* MnPdF4 (P21/c): r2SCAN+U volume of the conventional unit cell (12 atoms) 147.2 Å³, volume per atom 12.27 Å³
* Al4 La2 Ni1 Si2 (I4/mmm): DFT-r2SCAN volume of the conventional unit cell (Z = 2) 353.9 Å³, volume per atom 19.66 Å³
* Pd1 Pt3 S4 (Fmmm): PET-OMAD-S (machine-learned potential) volume of the conventional unit cell 586.1 Å³, number of atoms in the cell 32
* Ag4 Pt4 Sc1 (I4/mmm): DFT-PBE volume of the conventional unit cell (18 atoms) 302.9 Å³, volume per atom 16.83 Å³
* Al3 Ga1 In2 P6 (Cm): PET-MAD-S 1.6 (machine-learned potential) volume of the conventional unit cell 530.3 Å³, number of formula units Z 2, volume per atom 22.10 Å³
* Ca1 Cl4 Cs2 (I4/mmm): BEEF-vdW volume of the conventional unit cell 531.8 Å³, number of atoms in the cell 14
* F4 Rb1 Tc1 (C2/c): PBE0 volume of the conventional unit cell (Z = 4) 441.8 Å³
* Cl4 Cr1 Na2 (P2_1/c): r2SCAN+U+rVV10 volume of the conventional unit cell 307.4 Å³, number of formula units Z 2, volume per atom 21.96 Å³